Simulation summary

antiperovskite Co3SnC (Pm-3m) by DFT (r2SCAN) -> volume dependence of the magnetic moment, ∂ln m/∂ln V 1.05, modulus of hydrostatic compression 218 GPa
vanadium sulfide VS (P-6m2), lattice fixed to that of NbS by PBEsol+DMFT -> maximum long-time d-shell magnetic moment in the paramagnetic phase 0.968 Bohr magnetons, maximum short-time (τ = 0) d-shell moment 2.186 Bohr magnetons, quasiparticle mass renormalization 1.896
Rb2NaTiOF5 (I4mm) by DFT (r2SCAN) -> principal EFG component V_zz at the Rb site 2.00 ×10²¹ V/m², quadrupole asymmetry parameter for rubidium 0.37, magnitude of C_Q(Rb) 6.44 MHz, highest NQR transition frequency for Rb 3.29 MHz, principal EFG component V_zz at the Na site -0.49 ×10²¹ V/m², quadrupole asymmetry parameter for sodium 0.00
perovskite KMgF3 (Pm-3m), S on F's site, in the growth that favours it most by r2SCAN with HSE06 band edges (remark: further charges may be stable) -> charge-state 0 formation energy (E_F at the VB maximum) 3.32 eV, charge-state -1 formation energy (E_F at the VB maximum) 8.65 eV
IrNiSn4 intermetallic (P4/mmm), lattice fixed to that of CoNiSn4 by hybrid DFT (HSE06) -> calculated energy band gap 0.00 eV
Cmcm YGe3(001) on R-3m RbHoS2(0001) by r2SCAN+rVV10 (remark: this method failed a lab check: work of separation) -> work of separation (WoS) 0.28 J m⁻²
La2NBr2F (Ibam), Br self-interstitial by hybrid DFT (HSE06) -> ε(+1/-1) − E_v 1.22 eV, E_c − ε(+1/-1) 2.54 eV
Pb2BiAuTe2S3 (Pmmn) by r2SCAN+rVV10 -> mean Bader basin volume V_Bader of Pb 24.1 Å³, mean Bader basin volume V_Bader of Bi 22.5 Å³, mean Bader basin volume V_Bader of Au 24.8 Å³, mean Bader basin volume V_Bader of Te 31.9 Å³, mean Bader basin volume V_Bader of S 26.4 Å³
PrNiIn intermetallic (P-62m) by DFT (r2SCAN) -> percent expansion of the a axis for 1% volume expansion 0.35, percent change in lattice parameter c per 1% change in volume 0.30
Y4Si3H4Br4F10 (P-1), (001) facet by DFT (r2SCAN) -> E_surf 0.02 J m⁻²
ordered Mg0.25Cd0.75Se (P-43m), F-on-Se substitution, at the allowed chemical potentials that minimize its formation energy by r2SCAN+rVV10 with HSE06 band edges (remark: further charges may be stable) -> charge-state +1 formation energy (E_F at the VB maximum) 0.53 eV, charge-state -1 formation energy (E_F at the VB maximum) 4.11 eV
V2O3 (P1) by r2SCAN+U -> V 3d electron count per atom (filled states) 3.1, VBM-referenced center of mass of the occupied V 3d partial DOS -2.61 eV, O 2p electron count per atom (filled states) 5.0, VBM-referenced center of mass of the occupied O 2p partial DOS -4.73 eV